GGA-PBE predicts that FeI3O9 [P63] (remark: not the ground state) has a net magnetic moment of 5.00 μB per formula unit.
r2SCAN+rVV10 gives C<sub>12</sub>H<sub>36</sub>Cl<sub>2</sub>P<sub>4</sub>W [I-42m, tetragonal] a net magnetic moment of 2.00 μB per formula unit.